Computed values

AuZr2ScN [P4/mmm]
functional: r²SCAN
energy above hull: 42 meV/atom
cohesive energy: 5.89 eV/atom
states at Fermi level: 0.31 per eV per atom
unenhanced Sommerfeld coefficient: 3.70 mJ/(mol K²)
density: 8.44 g/cm³
formation energy with spin-orbit coupling: -1.189 eV/atom

amorphous Fe$_{0.71}$B$_{0.18}$Mo$_{0.11}$
functional: r²SCAN
remark: a learned potential made the glass
vibrational entropy at 300 K: 3.10 k_B per atom
zero-point energy: 47.2 meV/atom

amorphous Se$_{0.4}$Ge$_{0.39}$Te$_{0.21}$
functional: r2SCAN+rVV10
remark: a learned potential made the glass
vibrational entropy at 300 K: 5.05 k_B per atom
zero-point energy: 25.5 meV/atom

Ti2Pd3 [C2/m]
functional: r²SCAN
energy above hull: 34 meV/atom
cohesive energy: 4.92 eV/atom
states at Fermi level: 0.75 per eV per atom
unenhanced Sommerfeld coefficient: 8.85 mJ/(mol K²)
density: 9.01 g/cm³

Hf3Mo2Ga3 [P63/mcm]
functional: r²SCAN
energy above hull: 0.0 meV/atom
cohesive energy: 5.33 eV/atom
states at Fermi level: 0.36 per eV per atom
unenhanced Sommerfeld coefficient: 6.88 mJ/(mol K²)
density: 11.13 g/cm³
formation energy with spin-orbit coupling: -0.478 eV/atom

Cu$_3$TcCl$_8$ [C2, monoclinic]
functional: r²SCAN
energy above hull: 29 meV/atom
cohesive energy: 3.15 eV/atom
states at Fermi level: 0.27 per eV per atom
unenhanced Sommerfeld coefficient: 7.6 mJ/(mol K²)
density: 3.66 g/cm³

ScTi$_5$ [P$\bar{6}$2m, hexagonal], keeping the ScHf$_5$ lattice
functional: PBEsol+DMFT
electronic heat capacity coefficient γ: 31.590 mJ/(mol K²)

YRhGe [Cmcm, orthorhombic]
functional: r²SCAN
energy above hull: 32 meV/atom
cohesive energy: 5.50 eV/atom
states at Fermi level: 0.36 per eV per atom
unenhanced Sommerfeld coefficient: 2.58 mJ/(mol K²)
density: 7.82 g/cm³

BaSr$_2$Ga$_4$ [Immm, orthorhombic]
functional: r²SCAN
energy above hull: 31 meV/atom
cohesive energy: 2.94 eV/atom
states at Fermi level: 0.75 per eV per atom
unenhanced Sommerfeld coefficient: 12.39 mJ/(mol K²)
density: 4.63 g/cm³

NbMoW$_2$Ru$_4$Co$_8$ [I4mm, tetragonal], P = 7.5 GPa
functional: PBEsol+DMFT
electronic heat capacity coefficient γ: 35.18 mJ/(mol K²)

NbW4Cr [P4/mmm]
functional: r²SCAN
energy above hull: 106 meV/atom
cohesive energy: 6.90 eV/atom
states at Fermi level: 0.43 per eV per atom
unenhanced Sommerfeld coefficient: 6.12 mJ/(mol K²)
density: 15.72 g/cm³
formation energy with spin-orbit coupling: 0.073 eV/atom

Ti2VGa [Fm-3m], double counting: fixed, bands: pbesol, kelvin: 600
functional: PBEsol+DMFT at 600 K with a fixed double counting
magnetic ions' share of the states at the poorer edge of the gap by DMFT, taken as 0 if there is no gap or a wide band sets it: 0.00 %
electronic heat capacity coefficient by DMFT: 25.2 mJ/(mol K²)

Ag$_2$MgSnS$_4$ [P$\bar{4}$2m, tetragonal]
functional: a learned potential, harmonic, on a structure that the potential relaxed and DFT didn't
ratio of the lowest phonon gap's upper edge to its lower (1 if there is no gap) by a learned potential: 1.18
zero-point energy by a learned potential: 36.3 meV per atom
vibrational entropy at 298 K by a learned potential: 279.2 J/(mol K)

NbO [Pm-3m], +6.75% shear strain between [001] and [110]
functional: PBEsol+DMFT
electronic heat capacity coefficient γ: 2.892 mJ/(mol K²)
experiment: unstrained NbO (ordered defect NaCl, Pm-3m): Sommerfeld coefficient 2.48 mJ/(mol K²)

EuRhIn$_2$ [Cmcm, orthorhombic]
functional: r²SCAN
energy above hull: 0.0 meV/atom
cohesive energy: 3.76 eV/atom
states at Fermi level: 0.71 per eV per atom
unenhanced Sommerfeld coefficient: 6.68 mJ/(mol K²)
density: 8.80 g/cm³

Ti2I5Br [Amm2], +2% biaxial strain in the (001) plane
functional: PBEsol+DMFT
electronic heat capacity coefficient γ: 51.112 mJ/(mol K²)

TiPd$_2$Pt [Cmcm, orthorhombic]
functional: r²SCAN
energy above hull: 16 meV/atom
cohesive energy: 5.40 eV/atom
states at Fermi level: 0.30 per eV per atom
unenhanced Sommerfeld coefficient: 2.84 mJ/(mol K²)
density: 12.73 g/cm³
formation energy with spin-orbit coupling: -0.748 eV/atom

Eu2Sc2Sn2O [I4/mmm]
functional: r²SCAN
energy above hull: 0.0 meV/atom
cohesive energy: 4.66 eV/atom
states at Fermi level: 0.16 per eV per atom
unenhanced Sommerfeld coefficient: 2.59 mJ/(mol K²)
density: 6.35 g/cm³
formation energy with spin-orbit coupling: -1.557 eV/atom

MgZrTa [Cmme, orthorhombic]
functional: r²SCAN
energy above hull: 78 meV/atom
cohesive energy: 5.06 eV/atom
states at Fermi level: 0.92 per eV per atom
unenhanced Sommerfeld coefficient: 6.51 mJ/(mol K²)
density: 7.86 g/cm³
formation energy with spin-orbit coupling: 0.057 eV/atom

Ti$_2$Rh$_5$Al [Pbam, orthorhombic]
functional: r²SCAN
energy above hull: 0.0 meV/atom
cohesive energy: 5.93 eV/atom
states at Fermi level: 0.54 per eV per atom
unenhanced Sommerfeld coefficient: 10.16 mJ/(mol K²)
density: 9.49 g/cm³

YCu$_2$GaGe [P4/nmm, tetragonal]
functional: r²SCAN
energy above hull: 0.0 meV/atom
cohesive energy: 4.29 eV/atom
states at Fermi level: 0.30 per eV per atom
unenhanced Sommerfeld coefficient: 3.60 mJ/(mol K²)
density: 7.16 g/cm³

MgTi$_5$O$_{11}$ [Cmc2$_1$, orthorhombic]
functional: r2SCAN, harmonic
vibrational entropy at 298 K by r2SCAN: 298 J/(mol K)
highest phonon at Γ without the LO shift by r2SCAN: 956 cm⁻¹
most imaginary phonon (negative, or 0 if there is none) by r2SCAN: 0 cm⁻¹
lowest optical phonon at Γ (negative if imaginary) by r2SCAN: 53 cm⁻¹
mean phonon frequency by r2SCAN: 388 cm⁻¹
zero-point energy by r2SCAN: 72.1 meV per atom

Y2PdIn3 [Pmm2]
functional: r²SCAN
energy above hull: 80 meV/atom
cohesive energy: 3.95 eV/atom
states at Fermi level: 0.52 per eV per atom
unenhanced Sommerfeld coefficient: 7.32 mJ/(mol K²)
density: 7.27 g/cm³

CaCuVTe$_3$ [P2$_1$/m, monoclinic]
functional: r2SCAN+rVV10
vibrational entropy (50 K): 37.8 J/(mol K)
vibrational entropy (100 K): 100.8 J/(mol K)
vibrational entropy (200 K): 190.2 J/(mol K)
vibrational entropy (298 K): 246.6 J/(mol K)
vibrational entropy (600 K): 349.8 J/(mol K)
vibrational entropy (1000 K): 425.4 J/(mol K)